Simulation summary

We ran r2SCAN meta-GGA on TaNb<sub>8</sub> (I4/mmm) and found that its E_above_hull is 1 meV per atom, its E<sub>coh</sub> is 6.60 eV atom⁻¹, its Fermi-level density of states is 1.38 per eV per atom, its band value of the electronic specific heat coefficient is 29.34 mJ/(mol K²), its calculated density is 9.45 g/cm³ and its formation energy per atom including spin-orbit coupling is -0.001 eV atom⁻¹. When YSc<sub>3</sub>O<sub>6</sub> (Ia-3) is calculated with r2SCAN meta-GGA, the C<sub>V</sub> at 50 K is 15 J/(mol K), the C<sub>V</sub> at 100 K is 63 J/(mol K), the C<sub>V</sub> at 200 K is 149 J/(mol K), the C<sub>V</sub> at 298 K is 192 J/(mol K), the C<sub>V</sub> at 600 K is 233 J/(mol K) and the C<sub>V</sub> at 1000 K is 243 J/(mol K). We ran r2SCAN meta-GGA on TlNp<sub>2</sub>F<sub>8</sub> (C2/m) and found that its E_above_hull is 12 meV per atom, its E<sub>coh</sub> is 5.34 eV atom⁻¹, its Fermi-level density of states is 0.78 per eV per atom, its band value of the electronic specific heat coefficient is 20.2 mJ/(mol K²), its calculated density is 7.91 g/cm³ and its formation energy per atom including spin-orbit coupling is -3.683 eV atom⁻¹. We ran PBEsol+DMFT on the (10-10) surface of ZrRhGa (P-62m) (6.2 Å film) and found that its Sommerfeld constant is 9.186 mJ/(mol K²). When BiScO4 (P2/c) is calculated with r2SCAN meta-GGA, the vibrational contribution to the entropy at 50 K is 6.6 J/(mol K), the vibrational contribution to the entropy at 100 K is 26.4 J/(mol K), the vibrational contribution to the entropy at 200 K is 73.8 J/(mol K), the vibrational contribution to the entropy at 298 K is 115.2 J/(mol K), the vibrational contribution to the entropy at 600 K is 206.4 J/(mol K) and the vibrational contribution to the entropy at 1000 K is 279.6 J/(mol K). When NaLiBe<sub>3</sub>O<sub>4</sub> (I4/m) is calculated with r²SCAN, harmonic, the ratio of upper to lower edge energy of the lowest-energy phonon gap with the r2SCAN meta-GGA (taken as 1 if gapless) is 1.05, the zero-point vibrational energy (ZPVE) from the r2SCAN meta-GGA is 96.7 meV per atom and the r2SCAN vibrational entropy at 298 K is 100.8 J/(mol K). We ran r2SCAN meta-GGA on YPdGe<sub>2</sub> (Cmcm) and found that its E_above_hull is 45 meV per atom, its E<sub>coh</sub> is 4.75 eV atom⁻¹, its Fermi-level density of states is 0.30 per eV per atom, its band value of the electronic specific heat coefficient is 2.80 mJ/(mol K²) and its calculated density is 7.30 g/cm³. We ran PET-OMAD-S (machine-learned potential) on 2H-YCuO<sub>2</sub> (P6<sub>3</sub>/mmc) and found that its lowest zone-centre optic mode frequency (negative when imaginary) is 59.26 1/cm, its average linear thermal expansion coefficient at 300 K is 2.395 ×10⁻⁶ K⁻¹, its in-plane (⊥ c) coefficient of linear thermal expansion at 300 K is -2.524 ×10⁻⁶ K⁻¹, its α<sub>c</sub> at 300 K is 12.23 ×10⁻⁶ K⁻¹, its mean Gruneisen parameter ⟨γ⟩ (300 K) is 0.387 and its heat capacity at constant pressure (300 K) is 81.28 J/(mol K).